With r2SCAN, we obtain for YScRuPt [P4mm] an E_hull of 43 meV per atom, an energy of cohesion of 5.95 eV per atom, a density of states at the Fermi level of 0.25 per eV per atom, a γ_bare of 2.36 mJ/(mol K²), a volumetric mass density of 9.62 g/cm3 and a ΔEf with SOC of -0.902 eV per atom.
Calculations on Ag9In4 with Al on 6 of 16 In sites with r2SCAN yield a volume change vs. the unreacted elements of -4.51 %, a formation enthalpy ΔHf of -0.0514 eV/atom and an E_hull (compound itself excluded from the hull) of -0.010 eV/atom.